Calculations on orthorhombic SeSiTe (I2₁2₁2₁) (carriers: holes, per-atom: 0.1) with DFT-PBEsol yield a superconducting critical temperature Tc at a hole concentration of 0.1 per atom of 2.5 K, a Tc (anisotropic, 0.1 holes/atom) of 2.7 K, an EPC constant λ for p-type doping of 0.1 holes/atom of 0.73 and a logarithmic average phonon frequency ω_log at 0.1 holes per atom of 6.4 meV.